Computed values

Ti2Pd3NiGe3 (space group Amm2) / r²SCAN / formation enthalpy: -0.50 eV per atom
Ba3Pt2Zn3 intermetallic (space group #63) / r²SCAN / average volume of barium atoms by Bader partitioning: 29.3 Å3 / average volume of platinum atoms by Bader partitioning: 32.5 Å3 / average volume of zinc atoms by Bader partitioning: 24.4 Å3
Cs2Ti2S9 (cesium titanium sulfide) (space group #146) / r2SCAN+rVV10 shifted to the HSE06 gap / n(E ⊥ c) at 589 nm: 2.46 / c-axis refractive index at 589 nm: 2.96
C28H20CuN6O8S2 (space group #2) / HSE / calculated smallest valence-to-conduction band separation at the same k-point: 2.59 eV
Be2Si2P3As (space group C2) / PET-OMAD-S (machine-learned potential) / average volume per atom: 17.0 Å^3/atom
Mg3Pt4Sn (space group I4/mmm) / r²SCAN / orbital-resolved DOS at E_F for Pt 5d (eV⁻¹ per Pt atom): 0.21 / orbital-resolved DOS at E_F for Sn 5s (eV⁻¹ per Sn atom): 0.052 / orbital-resolved DOS at E_F for Sn 5p (eV⁻¹ per Sn atom): 0.43
LiMn(HPO4)2 (space group #18) / r2SCAN+U / VB effective density of states at 300 K: 4.6e+19 cm⁻³ / ΔE to next VB (same spin): 0.63 eV / magnitude of the VBM offset between spin channels: 0.72 eV
Lu6WO12 (lutetium tungsten oxide) (space group #148) / DD-RSH-CAM with spin-orbit coupling / calculated minimum direct energy gap less the fundamental gap with the dielectric-dependent range-separated hybrid DD-RSH-CAM: 0.07 eV